Task: estimate the r²SCAN+rVV10 result for P-6m2 TaN(10-10) on P63/mmc C(0001).
Answer: ideal work of separation 0.45 J m⁻², shortest nearest-neighbor distance across the interface 3.39 Å and work function of TaN minus that of C 1.13 eV

Q: What does r²SCAN+U+rVV10 give for triclinic Cl11 P1 W4 (P1, triclinic)?
A: The elastic modulus c24 is 1.6 GPa, the elastic modulus c25 is -0.8 GPa, the elastic modulus c26 is -5.3 GPa, the elastic modulus c34 is 1.0 GPa, the elastic modulus c35 is -0.1 GPa and the elastic modulus c36 is -4.8 GPa.